DFT results

compound	symmetry	method	result
tetragonal GaIr2Pd	P4/mmm	PBEsol+DMFT	electronic specific-heat coefficient γ 6.856 mJ/(mol K²)
hexagonal SnTi	P63/mmc	PBEsol+DMFT	electronic specific-heat coefficient γ 3.376 mJ/(mol K²)
orthorhombic Ca3MgPd2	Immm	DFT-r2SCAN	E above hull 91 meV/atom; cohesive energy (E_coh) 3.17 eV atom⁻¹; Fermi-level density of states 0.56 per eV per atom; bare electronic specific heat coefficient γ 7.98 mJ/(mol K²); D_calc 3.93 g/cm3
orthorhombic RuS4Y6	Cmcm	DFT-r2SCAN	E above hull 0.0 meV/atom; cohesive energy (E_coh) 5.63 eV atom⁻¹; Fermi-level density of states 0.41 per eV per atom; bare electronic specific heat coefficient γ 10.7 mJ/(mol K²); D_calc 5.07 g/cm3
tetragonal NbPtRh2	P4/mmm	DFT-r2SCAN	E above hull 0.0 meV/atom; cohesive energy (E_coh) 6.40 eV atom⁻¹; Fermi-level density of states 0.72 per eV per atom; bare electronic specific heat coefficient γ 6.76 mJ/(mol K²); D_calc 13.84 g/cm3; ΔE_f with SOC -0.647 eV atom⁻¹
tetragonal La2Mg2Ru	I4/mmm	DFT-r2SCAN	E above hull 96 meV/atom; cohesive energy (E_coh) 3.66 eV atom⁻¹; Fermi-level density of states 0.72 per eV per atom; bare electronic specific heat coefficient γ 8.45 mJ/(mol K²); D_calc 5.38 g/cm3
orthorhombic Ag6CaZn6	Immm	DFT-r2SCAN	E above hull 0.0 meV/atom; cohesive energy (E_coh) 2.32 eV atom⁻¹; Fermi-level density of states 0.30 per eV per atom; bare electronic specific heat coefficient γ 9.4 mJ/(mol K²); D_calc 8.26 g/cm3
monoclinic BaO3PtSr	C2/m	DFT-r2SCAN	phonon entropy S_ph(50 K) 18.6 J/(mol K); phonon entropy S_ph(100 K) 57.6 J/(mol K); phonon entropy S_ph(200 K) 124.8 J/(mol K); phonon entropy S_ph(298 K) 173.4 J/(mol K); phonon entropy S_ph(600 K) 270.0 J/(mol K); phonon entropy S_ph(1000 K) 344.4 J/(mol K)